First-principles data

r2SCAN gives Ti2Ta3B6 [Cmmm] a calculated band gap with spin-orbit coupling of 0.00 eV. r2SCAN gives BaPd5Sn3 [Cmcm] a volume of 21.7 Å³ per atom. r2SCAN predicts that Mg4PdAl [I422] has an elastic constant (C11) of 72.9 GPa, an elastic constant (C12) of 70.6 GPa, an elastic constant (C13) of 38.5 GPa, an elastic constant (C33) of 123 GPa, an elastic constant (C44) of 36.2 GPa and an elastic constant (C66) of 36.6 GPa. r2SCAN+rVV10 predicts that amorphous Ge16S50Te34 (remark: a learned potential made the glass) has a density of 3.89 g/cm³. r2SCAN gives Rb2NaHoF6 [Fm-3m] (remark: 4f levels left out) an energy above hull of 0.0 meV/atom and a density of 4.60 g/cm³. r2SCAN gives RhPt2Au [R-3m] a formation energy of 0.03 eV per atom. r2SCAN gives α-LaSc3(BO3)4 a rms displacement at 298 K (B, a) of 0.077 Å, a rms displacement at 298 K (B, b) of 0.070 Å, a rms displacement at 298 K (B, c) of 0.080 Å, a rms displacement at 298 K (O, a) of 0.096 Å, a rms displacement at 298 K (O, b) of 0.088 Å and a rms displacement at 298 K (O, c) of 0.099 Å. r2SCAN with HSE06 band edges gives a hydrogen interstitial in LaY3O6 [C2] (remark: further charges may be stable) a transition level above valence band (+1/-1) of 3.17 eV and a transition level below conduction band (+1/-1) of 2.02 eV. r2SCAN gives MgCdS2 [P-4m2] a rms displacement at 298 K (Mg, c) of 0.121 Å, a rms displacement at 298 K (Mg, perpendicular to c) of 0.118 Å, a rms displacement at 298 K (Cd, c) of 0.129 Å, a rms displacement at 298 K (Cd, perpendicular to c) of 0.127 Å, a rms displacement at 298 K (S, c) of 0.115 Å and a rms displacement at 298 K (S, perpendicular to c) of 0.113 Å. HSE06 with spin–orbit coupling predicts that AgBiZrS4 [Imma] has a undoped Seebeck coefficient with scattering by density of states (900 K) of -197 μV/K. r2SCAN gives ScTaO4 [P21/c] (at 600 K) a cubic forces at classical thermal displacements percent of harmonic of 20, a four phonon percent of heat carrying phonons scattering of 15 and a tunnelling percent of conductivity of 17. r2SCAN shifted to the HSE06 gap with spin–orbit coupling gives BiInSe3 [Pnma] a refractive index at long wavelengths of 3.44, an electronic permittivity of 11.8, a refractive index at 589 nm of 4.45, a birefringence at long wavelengths of 0.244, a birefringence at 589 nm of 0.377 and an onset of direct absorption at 1 per μm of 1.56 eV. r2SCAN+rVV10 predicts that the (11-24) surface of KZnAs [P63/mmc] has a surface energy of 0.59 J/m². r2SCAN+U gives V2SiO5 [Fddd] (at 300 K) a frequency below which heat is carried (50%) of 124 cm-1 and a frequency below which heat is carried (90%) of 257 cm-1. r2SCAN gives MnNi6Sb [P-6m2] an elastic constant (C11) of 275 GPa, an elastic constant (C12) of 131 GPa, an elastic constant (C13) of 121 GPa, an elastic constant (C33) of 311 GPa and an elastic constant (C44) of 60.7 GPa. r2SCAN predicts that amorphous Co70B30 (at.%) (remark: a learned potential made the glass; this method failed its lab check) has a vibrational thermal conductivity at 300 K of 0.93 W/(m K). r2SCAN+rVV10 with HSE06 band edges predicts that Xe(100) covered by 4H SiC(10-10) has a valence offset (film less substrate) of 1.94 eV and a conduction offset (film less substrate) of -1.88 eV. r2SCAN predicts that In4Sn [C2/m] has a nearest neighbours (In–In) of 3.15 Å and a nearest neighbours (In–Sn) of 3.16 Å. PBEsol gives Co2CuPtTi2Si6 [Pm] (on the lattice of Co2CuPtNi2Si6) a calculated band gap of 0.00 eV. r2SCAN+rVV10 predicts that C14H10CdN12S2 [C2/c] has an electrons per atom (filled shells, H 1s) of 0.7, a band centre from the valence band top (filled shells, H 1s) of -6.42 eV, an electrons per atom (filled shells, S 3p) of 4.4 and a band centre from the valence band top (filled shells, S 3p) of -1.83 eV. r2SCAN gives NASICON-type NaTi2(PO4)3 a bulk over shear modulus of 1.93, a longitudinal sound speed of 8.27 km/s, a transverse sound speed of 4.58 km/s, a mean sound speed of 5.10 km/s, a Debye temperature of 650 K and a minimum lattice thermal conductivity of 1.8 W/(m K). r2SCAN predicts that Cs2CdZn2O4 [C2/m] has a mean Bader basin volume (Cs) of 30.0 Å³, a mean Bader basin volume (Cd) of 15.7 Å³, a mean Bader basin volume (Zn) of 10.9 Å³ and a mean Bader basin volume (O) of 14.9 Å³. r2SCAN predicts that Ho2Mo2C3 [C2/m] has an interband ε2 (0.5 eV) of 35, an interband ε2 (0.75 eV) of 35, an interband ε2 (1 eV) of 24, an interband ε2 (1.25 eV) of 25, an interband ε2 (1.5 eV) of 18 and an interband ε2 (2 eV) of 13. r2SCAN predicts that BaSrMgWO6 [F-43m] has a calculated least direct gap of 3.38 eV and a calculated band gap with spin-orbit coupling of 3.29 eV.